Computed values

Crystal, Space group, Theory, Result
Pt6CuSb (platinum copper antimonide), "P4/mmm, tetragonal", r2SCAN meta-GGA, Cu-site V_zz -0.18 ×10²¹ V/m²; (V_xx − V_yy)/V_zz at the Cu site 0.00; unsigned quadrupole coupling constant (QCC) of Cu 0.947 MHz; maximum copper nuclear quadrupole resonance (NQR) frequency 0.474 MHz; Sb-site V_zz 3.85 ×10²¹ V/m²; (V_xx − V_yy)/V_zz at the Sb site 0.00
NiNF, "P-3m1, trigonal", r2SCAN+rVV10, Ni-site V_zz 1.10 ×10²¹ V/m²; (V_xx − V_yy)/V_zz at the Ni site 0.00; unsigned quadrupole coupling constant (QCC) of Ni 4.30 MHz; maximum nickel nuclear quadrupole resonance (NQR) frequency 2.15 MHz; N-site V_zz 0.65 ×10²¹ V/m²; (V_xx − V_yy)/V_zz at the N site 0.00
MnPdTeO6, P-31c, r2SCAN+U, Mn-site V_zz -0.94 ×10²¹ V/m²; (V_xx − V_yy)/V_zz at the Mn site 0.04; unsigned quadrupole coupling constant (QCC) of Mn 7.51 MHz; maximum manganese nuclear quadrupole resonance (NQR) frequency 2.25 MHz; Te-site V_zz 5.44 ×10²¹ V/m²; (V_xx − V_yy)/V_zz at the Te site 0.02
Eu-Ni compound EuNi5, "P6/mmm, hexagonal", r2SCAN meta-GGA, Eu-site V_zz 4.81 ×10²¹ V/m²; (V_xx − V_yy)/V_zz at the Eu site 0.00; unsigned quadrupole coupling constant (QCC) of Eu 105 MHz; maximum europium nuclear quadrupole resonance (NQR) frequency 31.5 MHz